Calculated properties

| Crystal | Space group | Method | Result |
|---|---|---|---|
| Bi$_{2}$ThO$_{4}$Cl$_{2}$ | I4/mmm, No. 139 | r²SCAN+D4 | unit cell volume 312.1 Å³; number of formula units Z 2 |
| NaSbTe$_{2}$ | P4/mmm, No. 123 | BLYP | unit cell volume 133.6 Å³; number of atoms in the cell 4 |
| Zn$_{2}$W$_{3}$O$_{8}$ (zinc tungsten oxide) | P2$_{1}$3, No. 198 | r²SCAN+U | unit-cell volume 611.0 Å³; number of atoms in the cell 52 |
| Ra$_{2}$PtThO$_{6}$ (radium platinum thorium oxide) | Fm$\bar{3}$m, No. 225 | r2SCAN | volume of the conventional unit cell (Z = 4) 639.2 Å³; volume per atom 15.98 Å³ |
| Sn$_{6}$C$_{5}$Ge | P3m1, No. 156 | rev-vdW-DF2 | volume of the unit cell 216.3 Å³; number of atoms in the cell 12 |
| Bi5Se2S3I5 | Cm | r²SCAN+D4 | unit cell volume 1057 Å³; number of atoms in the cell 30 |
| Mg$_{3}$ZrTi$_{2}$Pd$_{6}$ intermetallic | Immm, No. 71 | r2SCAN | volume of the conventional unit cell 388.6 Å³; number of formula units Z 2 |
| MoNi$_{3}$Al$_{2}$ intermetallic | P4/mmm, No. 123 | HSE06 | conventional cell volume (Z = 1) 72.11 Å³ |